DFT results

We ran r²SCAN on NaTiVO5 (space group C2/c) and found that its hole effective mass mh* at 13° from [001] is 1.3 m_0, its m*h,b is 5.3 m_0 and its hole effective mass at 13° from the a* axis is 12 m_0. We ran r²SCAN+rVV10 on monoclinic C5H9N3 (space group #14) and found that its effective mass of holes in a direction inclined at 14° to [10−1] is 4.0 m_0, its m*h,b is 4.3 m_0 and its effective mass of holes in a direction inclined at 11° to [101] is 14 m_0. We ran r²SCAN on tetragonal CaMg30ZnO32 (space group #123) and found that its hole effective mass in the ab plane is 23 m_0 and its mh* along c is 0.73 m_0. When tetragonal K2Cu2TiS4 (space group #132) is calculated with r²SCAN, the hole effective mass in the ab plane is 1.6 m_0 and the mh* along c is 2.2 m_0. We ran r²SCAN on BaGeV2O8 (space group C2/m) and found that its m*h,b is 1.2 m_0, its hole effective mass mh* at 8° from [100] is 4.2 m_0 and its hole effective mass mh* at 8° from the (001) normal is 18 m_0. When orthorhombic LaBi3O4Br4 (space group #38) is calculated with r²SCAN+rVV10, the mh* along a is 1.6 m_0, the m*h,b is 1.6 m_0 and the mh* along c is 4.4 m_0. We ran r²SCAN+rVV10 on Cs2CeAg2S4 (space group C2/m) and found that its m*h,b is 0.58 m_0 and its mh* along a is 6.6 m_0. We ran r²SCAN+rVV10 on monoclinic Cs2Ag2NpTe4 (space group #12) and found that its m*h,b is 0.38 m_0 and its mh* along a is 4.1 m_0.